{"compound": "orthorhombic LaOSe", "space_group": "Cmce", "system": "mobile electrons", "method": "r²SCAN with spin–orbit coupling", "remark": "The undoped crystal's own electrons and holes change the coefficient by 10 μV/K or more up to 10¹⁹ per cm³ at 900 K, and the second set's often at heavier doping and lower temperature too. Those values hang on the gap, and on giving electrons and holes the same relaxation time. r2SCAN usually makes a gap too narrow. HSE06 gives these bands a gap of 1.38 eV", "Seebeck coefficient α for a doping density of 1e+18/cm³ at 900 K [μV/K]": -321, "Seebeck coefficient α for a doping density of 1e+19/cm³ at 900 K [μV/K]": -564, "Seebeck coefficient α for a doping density of 1e+20/cm³ at 900 K [μV/K]": -386, "Seebeck coefficient α for a doping density of 1e+21/cm³ at 900 K [μV/K]": -183}
{"compound": "Ag5BiF8", "space_group": "I-4m2", "system": "electrons", "method": "HSE06 with spin–orbit coupling", "Seebeck coefficient α for a doping density of 1e+18/cm³ at 900 K [μV/K]": -704, "Seebeck coefficient α for a doping density of 1e+19/cm³ at 900 K [μV/K]": -506, "Seebeck coefficient α for a doping density of 1e+20/cm³ at 900 K [μV/K]": -309, "Seebeck coefficient α for a doping density of 1e+21/cm³ at 900 K [μV/K]": -123}
{"compound": "orthorhombic AgNbO(SeO3)2", "space_group": "Cmcm", "system": "p-type carriers", "method": "HSE06 with spin–orbit coupling", "remark": "The holes are so heavy that they may hop rather than move in bands, which the calculation assumes", "Seebeck coefficient α for a doping density of 1e+18/cm³ at 900 K [μV/K]": 808, "Seebeck coefficient α for a doping density of 1e+19/cm³ at 900 K [μV/K]": 609, "Seebeck coefficient α for a doping density of 1e+20/cm³ at 900 K [μV/K]": 410, "Seebeck coefficient α for a doping density of 1e+21/cm³ at 900 K [μV/K]": 207}
{"compound": "monoclinic Ag2Mg2TeO6", "space_group": "C2/m", "system": "p-type carriers", "method": "r²SCAN with spin–orbit coupling", "Seebeck coefficient α for a doping density of 1e+18/cm³ at 900 K [μV/K]": 736, "Seebeck coefficient α for a doping density of 1e+19/cm³ at 900 K [μV/K]": 538, "Seebeck coefficient α for a doping density of 1e+20/cm³ at 900 K [μV/K]": 340, "Seebeck coefficient α for a doping density of 1e+21/cm³ at 900 K [μV/K]": 152}
{"compound": "hexagonal La3CuSiSe7", "space_group": "P6_3", "system": "p-type carriers", "method": "HSE06 with spin–orbit coupling", "Seebeck coefficient α for a doping density of 1e+18/cm³ at 900 K [μV/K]": 670, "Seebeck coefficient α for a doping density of 1e+19/cm³ at 900 K [μV/K]": 472, "Seebeck coefficient α for a doping density of 1e+20/cm³ at 900 K [μV/K]": 277, "Seebeck coefficient α for a doping density of 1e+21/cm³ at 900 K [μV/K]": 95}
{"compound": "triclinic SrWN3", "space_group": "P1", "system": "p-type carriers", "method": "HSE06 with spin–orbit coupling", "Seebeck coefficient α for a doping density of 1e+18/cm³ at 900 K [μV/K]": 774, "Seebeck coefficient α for a doping density of 1e+19/cm³ at 900 K [μV/K]": 576, "Seebeck coefficient α for a doping density of 1e+20/cm³ at 900 K [μV/K]": 378, "Seebeck coefficient α for a doping density of 1e+21/cm³ at 900 K [μV/K]": 179}
{"compound": "cubic Ba2CaWO6", "system": "mobile electrons", "method": "r²SCAN with spin–orbit coupling", "Seebeck coefficient α for a doping density of 1e+18/cm³ at 900 K [μV/K]": -748, "Seebeck coefficient α for a doping density of 1e+19/cm³ at 900 K [μV/K]": -550, "Seebeck coefficient α for a doping density of 1e+20/cm³ at 900 K [μV/K]": -353, "Seebeck coefficient α for a doping density of 1e+21/cm³ at 900 K [μV/K]": -166}
{"compound": "rhombohedral Mg4SnGe", "space_group": "R-3m", "system": "mobile electrons", "method": "HSE06 with spin–orbit coupling", "Seebeck coefficient α for a doping density of 1e+18/cm³ at 900 K [μV/K]": -88, "Seebeck coefficient α for a doping density of 1e+19/cm³ at 900 K [μV/K]": -129, "Seebeck coefficient α for a doping density of 1e+20/cm³ at 900 K [μV/K]": -232, "Seebeck coefficient α for a doping density of 1e+21/cm³ at 900 K [μV/K]": -112}
{"compound": "monoclinic V2O5", "space_group": "P2_1/c", "system": "mobile electrons", "method": "HSE06 with spin–orbit coupling", "Seebeck coefficient α for a doping density of 1e+18/cm³ at 900 K [μV/K]": -737, "Seebeck coefficient α for a doping density of 1e+19/cm³ at 900 K [μV/K]": -539, "Seebeck coefficient α for a doping density of 1e+20/cm³ at 900 K [μV/K]": -344, "Seebeck coefficient α for a doping density of 1e+21/cm³ at 900 K [μV/K]": -167}
{"compound": "MgHgS2", "space_group": "P3m1", "system": "holes", "method": "HSE06 with spin–orbit coupling", "Seebeck coefficient α for a doping density of 1e+18/cm³ at 900 K [μV/K]": 718, "Seebeck coefficient α for a doping density of 1e+19/cm³ at 900 K [μV/K]": 520, "Seebeck coefficient α for a doping density of 1e+20/cm³ at 900 K [μV/K]": 322, "Seebeck coefficient α for a doping density of 1e+21/cm³ at 900 K [μV/K]": 134}
{"compound": "triclinic Li2UMo2O10", "space_group": "P-1", "system": "p-type carriers", "method": "r²SCAN with spin–orbit coupling", "remark": "The holes are so heavy that they may hop rather than move in bands, which the calculation assumes", "Seebeck coefficient α for a doping density of 1e+18/cm³ at 900 K [μV/K]": 791, "Seebeck coefficient α for a doping density of 1e+19/cm³ at 900 K [μV/K]": 593, "Seebeck coefficient α for a doping density of 1e+20/cm³ at 900 K [μV/K]": 394, "Seebeck coefficient α for a doping density of 1e+21/cm³ at 900 K [μV/K]": 188}
{"compound": "trigonal AgZnInF6", "space_group": "P-31c", "system": "mobile electrons", "method": "HSE06 with spin–orbit coupling", "Seebeck coefficient α for a doping density of 1e+18/cm³ at 900 K [μV/K]": -548, "Seebeck coefficient α for a doping density of 1e+19/cm³ at 900 K [μV/K]": -352, "Seebeck coefficient α for a doping density of 1e+20/cm³ at 900 K [μV/K]": -170}
{"compound": "1T-HfS2", "system": "mobile electrons", "method": "HSE06 with spin–orbit coupling", "Seebeck coefficient α for a doping density of 1e+18/cm³ at 900 K [μV/K]": -758, "Seebeck coefficient α for a doping density of 1e+19/cm³ at 900 K [μV/K]": -560, "Seebeck coefficient α for a doping density of 1e+20/cm³ at 900 K [μV/K]": -363, "Seebeck coefficient α for a doping density of 1e+21/cm³ at 900 K [μV/K]": -174}
{"compound": "rhombohedral BiMg2ScO6", "space_group": "R3", "system": "mobile electrons", "method": "r²SCAN with spin–orbit coupling", "Seebeck coefficient α for a doping density of 1e+18/cm³ at 900 K [μV/K]": -604, "Seebeck coefficient α for a doping density of 1e+19/cm³ at 900 K [μV/K]": -408, "Seebeck coefficient α for a doping density of 1e+20/cm³ at 900 K [μV/K]": -224, "Seebeck coefficient α for a doping density of 1e+21/cm³ at 900 K [μV/K]": -102}
{"compound": "monoclinic YTaO4", "space_group": "P2_1/c", "system": "p-type carriers", "method": "r²SCAN with spin–orbit coupling", "Seebeck coefficient α for a doping density of 1e+18/cm³ at 900 K [μV/K]": 775, "Seebeck coefficient α for a doping density of 1e+19/cm³ at 900 K [μV/K]": 577, "Seebeck coefficient α for a doping density of 1e+20/cm³ at 900 K [μV/K]": 379, "Seebeck coefficient α for a doping density of 1e+21/cm³ at 900 K [μV/K]": 185}
{"compound": "orthorhombic TaNiP2", "space_group": "Pnma", "system": "mobile electrons", "method": "r²SCAN with spin–orbit coupling", "remark": "The undoped crystal's own electrons and holes change the coefficient by 10 μV/K or more up to 10²¹ per cm³ at 300 K, up to 10²¹ at 600 K and up to 10²¹ at 900 K, and the second set's often at heavier doping and lower temperature too. Those values, of which some even have their sign reversed, hang on the overlap, and on giving electrons and holes the same relaxation time. r2SCAN can close a real gap", "Seebeck coefficient α for a doping density of 1e+20/cm³ at 900 K [μV/K]": 4, "Seebeck coefficient α for a doping density of 1e+21/cm³ at 900 K [μV/K]": 1}
{"compound": "Sr6GaN5", "space_group": "P63/mcm", "system": "holes", "method": "HSE06 with spin–orbit coupling", "Seebeck coefficient α for a doping density of 1e+18/cm³ at 900 K [μV/K]": 386, "Seebeck coefficient α for a doping density of 1e+19/cm³ at 900 K [μV/K]": 593, "Seebeck coefficient α for a doping density of 1e+20/cm³ at 900 K [μV/K]": 401, "Seebeck coefficient α for a doping density of 1e+21/cm³ at 900 K [μV/K]": 212}
{"compound": "monoclinic Mg3Te2Se", "space_group": "Cc", "system": "p-type carriers", "method": "r²SCAN with spin–orbit coupling", "Seebeck coefficient α for a doping density of 1e+18/cm³ at 900 K [μV/K]": 728, "Seebeck coefficient α for a doping density of 1e+19/cm³ at 900 K [μV/K]": 530, "Seebeck coefficient α for a doping density of 1e+20/cm³ at 900 K [μV/K]": 333, "Seebeck coefficient α for a doping density of 1e+21/cm³ at 900 K [μV/K]": 144}
{"compound": "rhombohedral B6O", "space_group": "R-3m", "system": "p-type carriers", "method": "HSE06 with spin–orbit coupling", "Seebeck coefficient α for a doping density of 1e+18/cm³ at 900 K [μV/K]": 690, "Seebeck coefficient α for a doping density of 1e+19/cm³ at 900 K [μV/K]": 492, "Seebeck coefficient α for a doping density of 1e+20/cm³ at 900 K [μV/K]": 300, "Seebeck coefficient α for a doping density of 1e+21/cm³ at 900 K [μV/K]": 143}